formula	space group	system	method	result
SnVO4	Cmmm	-	harmonic phonons (r2SCAN+U, with PBEsol+U's Born charges)	ratio of upper to lower edge of the lowest phonon band gap (r2SCAN+U, 1 if no gap) 1; zero-point energy (r2SCAN+U) 73.2 meV/atom; phonon entropy at 298 K calculated with r²SCAN+U 98.4 J/(mol K); r2SCAN+U harmonic constant-volume heat capacity at 298 K 109.8 J/(mol K)
CoO(OH)	Pnma	-	r2SCAN+U, harmonic	ratio of upper to lower edge of the lowest phonon band gap (r2SCAN+U, 1 if no gap) 1.51; zero-point energy (r2SCAN+U) 130.1 meV/atom; phonon entropy at 298 K calculated with r²SCAN+U 36.0 J/(mol K)
Ga2MoO6	P42/mnm	-	r2SCAN+U+rVV10, harmonic	ratio of upper to lower edge of the lowest phonon band gap (r2SCAN+U, 1 if no gap) 1.01; zero-point energy (r2SCAN+U) 72.0 meV/atom; phonon entropy at 298 K calculated with r²SCAN+U 154.8 J/(mol K)
wakefieldite (YVO$_{4}$)	-	element: V	r2SCAN+U, harmonic	ratio of upper to lower edge of the lowest phonon band gap (r2SCAN+U, 1 if no gap) 1.51; zero-point energy (r2SCAN+U) 72.6 meV/atom; phonon entropy at 298 K calculated with r²SCAN+U 115.2 J/(mol K); V-projected mean phonon frequency from r2SCAN+U 431 cm⁻¹; mean force constant of the vanadium sublattice at the r²SCAN+U level 819 N/m; RMS displacement of V along one axis at 0 K (r2SCAN+U) 0.0367 Å
AlTiBO5	P21/c	-	r2SCAN+U, harmonic	ratio of upper to lower edge of the lowest phonon band gap (r2SCAN+U, 1 if no gap) 1.01; zero-point energy (r2SCAN+U) 97.9 meV/atom; phonon entropy at 298 K calculated with r²SCAN+U 88.0 J/(mol K)
Ti3O4	Cmc21	-	harmonic phonons (r2SCAN+U, with PBEsol+U's Born charges)	ratio of upper to lower edge of the lowest phonon band gap (r2SCAN+U, 1 if no gap) 1; zero-point energy (r2SCAN+U) 65.2 meV/atom; phonon entropy at 298 K calculated with r²SCAN+U 119.7 J/(mol K); r2SCAN+U harmonic constant-volume heat capacity at 298 K 136.5 J/(mol K); harmonic volumetric heat capacity at 298 K (r2SCAN+U) 3.13 MJ/(m³·K)
Cu$_{2}$VO$_{3}$(AsO$_{4}$)	No. 8	-	harmonic phonons (r2SCAN+U, with PBEsol+U's Born charges)	ratio of upper to lower edge of the lowest phonon band gap (r2SCAN+U, 1 if no gap) 1.03; zero-point energy (r2SCAN+U) 71.5 meV/atom; phonon entropy at 298 K calculated with r²SCAN+U 238 J/(mol K); r2SCAN+U harmonic constant-volume heat capacity at 298 K 202 J/(mol K)
Dy3CrO6	R-3	-	harmonic phonons (r2SCAN+U, with PBEsol+U's Born charges)	ratio of upper to lower edge of the lowest phonon band gap (r2SCAN+U, 1 if no gap) 1.13; zero-point energy (r2SCAN+U) 61.7 meV/atom; phonon entropy at 298 K calculated with r²SCAN+U 202 J/(mol K); r2SCAN+U harmonic constant-volume heat capacity at 298 K 197 J/(mol K)
NbVO$_{4}$	No. 14	-	harmonic phonons (r2SCAN+U, with PBEsol+U's Born charges)	ratio of upper to lower edge of the lowest phonon band gap (r2SCAN+U, 1 if no gap) 1; zero-point energy (r2SCAN+U) 69.8 meV/atom; phonon entropy at 298 K calculated with r²SCAN+U 100.2 J/(mol K); r2SCAN+U harmonic constant-volume heat capacity at 298 K 112.8 J/(mol K)
K$_{2}$Cu$_{3}$Ge$_{5}$O$_{14}$	No. 2	-	harmonic phonons (r2SCAN+U, with PBEsol+U's Born charges)	ratio of upper to lower edge of the lowest phonon band gap (r2SCAN+U, 1 if no gap) 1.01; zero-point energy (r2SCAN+U) 69.2 meV/atom; phonon entropy at 298 K calculated with r²SCAN+U 499 J/(mol K); r2SCAN+U harmonic constant-volume heat capacity at 298 K 446 J/(mol K)
AlWO$_{2}$Cl$_{4}$	No. 12	-	harmonic phonons (r2SCAN+U+rVV10, with PBEsol+U's Born charges)	ratio of upper to lower edge of the lowest phonon band gap (r2SCAN+U, 1 if no gap) 1.1; zero-point energy (r2SCAN+U) 54.5 meV/atom; phonon entropy at 298 K calculated with r²SCAN+U 196.8 J/(mol K); r2SCAN+U harmonic constant-volume heat capacity at 298 K 165.6 J/(mol K)
LuCu6Ta7O22	C2	-	r2SCAN+U, harmonic	ratio of upper to lower edge of the lowest phonon band gap (r2SCAN+U, 1 if no gap) 1.01; zero-point energy (r2SCAN+U) 63.2 meV/atom; phonon entropy at 298 K calculated with r²SCAN+U 828 J/(mol K)
tetragonal Ba2CuO6Te	I4/mmm	-	harmonic phonons (r2SCAN+U, with PBEsol+U's Born charges)	ratio of upper to lower edge of the lowest phonon band gap (r2SCAN+U, 1 if no gap) 1.07; zero-point energy (r2SCAN+U) 55.2 meV/atom; phonon entropy at 298 K calculated with r²SCAN+U 241 J/(mol K); r2SCAN+U harmonic constant-volume heat capacity at 298 K 204 J/(mol K)
BeCo2O4	Fd-3m	-	r2SCAN+U+rVV10, harmonic	ratio of upper to lower edge of the lowest phonon band gap (r2SCAN+U, 1 if no gap) 1; zero-point energy (r2SCAN+U) 95.5 meV/atom; phonon entropy at 298 K calculated with r²SCAN+U 69.3 J/(mol K)
SrV$_{4}$O$_{9}$	No. 85	-	harmonic phonons (r2SCAN+U, with PBEsol+U's Born charges)	ratio of upper to lower edge of the lowest phonon band gap (r2SCAN+U, 1 if no gap) 1.39; zero-point energy (r2SCAN+U) 74.1 meV/atom; phonon entropy at 298 K calculated with r²SCAN+U 259 J/(mol K); r2SCAN+U harmonic constant-volume heat capacity at 298 K 255 J/(mol K)
Cu(NO$_{3}$)$_{2}$	No. 14	-	harmonic phonons (r2SCAN+U+rVV10, with PBEsol+U's Born charges)	ratio of upper to lower edge of the lowest phonon band gap (r2SCAN+U, 1 if no gap) 1.05; zero-point energy (r2SCAN+U) 102.3 meV/atom; phonon entropy at 298 K calculated with r²SCAN+U 185.4 J/(mol K); r2SCAN+U harmonic constant-volume heat capacity at 298 K 139.5 J/(mol K)